DFT results

1. Hg1 Se2 Zn1 in I$\bar{4}$2d, selenium-on-mercury antisite defect (Se$_{Hg}$): HSE06 (remark: further charges may be stable) trap level E$_t$ − E$_v$ (2+/1+) 0.06 eV, trap depth E$_c$ − E$_t$ (2+/1+) 0.94 eV, trap level E$_t$ − E$_v$ (1+/0) 0.28 eV, trap depth E$_c$ − E$_t$ (1+/0) 0.72 eV
2. Ni1 Te1 Zn1 in F$\bar{4}$3m: PET-OMat-S (machine-learned potential) ΔE$_f$ -0.2 eV atom⁻¹
3. Na1 Rb2 Se4 V1 in Fddd: r2SCAN+rVV10 EFG V$_{zz}$ (Rb) 3.01 ×10²¹ V/m², quadrupole asymmetry parameter for rubidium 0.58, size of the Rb NMR quadrupolar coupling C$_Q$ 9.71 MHz, highest Rb NQR frequency 5.12 MHz, EFG V$_{zz}$ (Na) -1.13 ×10²¹ V/m², quadrupole asymmetry parameter for sodium 0.13
4. BeCr2O4 in Pnma: r2SCAN+U and HSE06 maximum polar LO phonon wavenumber 1013 1/cm
5. iridium monoboride in P4/nmm: r2SCAN stiffness matrix element C$_{11}$ 511 GPa, stiffness matrix element C$_{12}$ 115 GPa, stiffness matrix element C$_{13}$ 183 GPa, stiffness matrix element C$_{33}$ 608 GPa, stiffness matrix element C$_{44}$ 151 GPa, stiffness matrix element C$_{66}$ 111 GPa
6. Ba2 O9 Ta5 in P4/mmm: Eliashberg theory (on r2SCAN's linear response, with PBEsol's spin-orbit correction) linear specific heat coefficient γ$_{el}$ (r2SCAN, incl. any SOC correction) 6.05 mJ/(mol K²), superconducting transition temperature from anisotropic Eliashberg theory in r2SCAN, including any correction for spin-orbit coupling 1.7 K, λ$_{ep}$ 0.22, isotropic Migdal–Eliashberg critical temperature 0.0 K, electron–phonon coupling constant times mean square phonon energy (r2SCAN, including any spin–orbit correction) 370 meV², logarithmic average phonon frequency ω$_{log}$ in r2SCAN, including any spin-orbit correction 30.3 meV
7. Ge1 Li1 Pr1 in P$\bar{6}$2m, holes: HSE06 Seebeck coefficient at 600 K and a carrier concentration of 1e+18 cm⁻³ -36 uV/K, Seebeck coefficient at 600 K and a carrier concentration of 1e+20 cm⁻³ 92 uV/K, Seebeck coefficient at 600 K and a carrier concentration of 1e+21 cm⁻³ 99 uV/K
8. Ge1 Mo1 S6 Zr1 in P3m1: rVV10 (remark: without LO-TO splitting) highest optical phonon frequency at Γ 370 1/cm
9. lithium azide in C2/m, hydrogen interstitial (H$_{i}$), growth conditions most conducive to defect formation: r2SCAN with HSE06 band edges defect formation enthalpy with the Fermi energy at midgap 1.97 eV
10. ZnTe in F-43m, Zn vacancy: HSE06 (remark: shallow levels aren't counted) q$_{max}$ (most positive stable charge) 0 e, min. stable charge state -2 e
11. Cl1 Cs1 Na1 O2 in Cm: r2SCAN electronic DOS in a window of about ±0.2 eV centered on the Fermi energy 1.580 states/eV per atom
12. AuAlS2 in P42/m: PBEsol computed smallest valence-to-conduction band gap at the same k-point 3.462 eV
13. Ge1 Pt1 Si1 in F$\bar{4}$3m: HSEsol (remark: without LO-TO splitting) highest optical phonon frequency at Γ 261 1/cm
14. Ta$_2$Se/1L MoSi$_2$N$_4$ junction: r2SCAN+rVV10 with HSE06 band edges (remark: this method failed a lab check: a barrier's change between two contacts, against spectra) barrier height Φ$_{Bn}$ 0.254 eV, barrier height Φ$_{Bp}$ 2.12 eV
15. Hf3 N1 Pt2 Ti1 in Immm: r2SCAN Ti–N nearest-neighbor distance 2.05 Å, Hf–N nearest-neighbor distance 2.15 Å, Hf–Pt nearest-neighbor distance 2.57 Å
16. Ba1 Cu1 Mg3 in Pm$\bar{3}$m: r2SCAN average Ba Bader charge 0.90 e, average Mg Bader charge 1.03 e, average Cu Bader charge -3.99 e
17. Au1 I4 Rb5 in I4/mmm, +0.5% (001) biaxial strain: r2SCAN (remark: without LO-TO splitting) highest optical phonon frequency at Γ 92 1/cm
18. CaAg2GaAl in Imm2: r2SCAN Ca 3d PDOS at E$_F$ (states/eV/Ca atom) 0.58, Ag 4d PDOS at E$_F$ (states/eV/Ag atom) 0.068, Ga 4s PDOS at E$_F$ (states/eV/Ga atom) 0.049, Ga 4p PDOS at E$_F$ (states/eV/Ga atom) 0.68, Al 3p PDOS at E$_F$ (states/eV/Al atom) 0.52
19. amorphous Ge26Ga11Te63: r2SCAN+rVV10 (remark: a learned potential made the glass) ρ 5.402 g/cm3, elastic modulus 24.5 GPa, average coordination number Z 2.87, mean bond length ⟨d⟩ 2.677 Å, energy of formation -0.0420 eV atom⁻¹
20. Cs3As2F9 in P-3m1: r2SCAN computed E$_{gap}$ 3.9 eV
21. F6 In1 La1(100) slab in Fm$\bar{3}$m, terminated by F over LaInF$_4$: r2SCAN E$_{SS}$ − E$_V$ (filled surface states) 1.68 eV, isotropic surface stress f (tensile positive) 0.2 N/m
22. As1 In4 P3 in P$\bar{4}$3m, holes: HSE06 + SOC Seebeck coefficient at room temperature and a carrier concentration of 1e+18 cm⁻³ 470 uV/K, Seebeck coefficient at room temperature and a carrier concentration of 1e+19 cm⁻³ 278 uV/K, Seebeck coefficient at room temperature and a carrier concentration of 1e+20 cm⁻³ 124 uV/K, Seebeck coefficient at room temperature and a carrier concentration of 1e+21 cm⁻³ 43 uV/K
23. Ga1 Ge1 Ni14 in P4/mmm: r2SCAN μ$_{0M}$ 0.55 T, spin polarisation at the Fermi level -75 %
24. C$_8$H$_{24}$N$_7$Ta in C2/m: r2SCAN + SOC spin splitting of the valence band 0.00 meV, k-linear spin-splitting coefficient of the valence band 0.00 eV Å, CB spin splitting 0.00 meV, spin-splitting parameter α of the conduction band 0.00 eV Å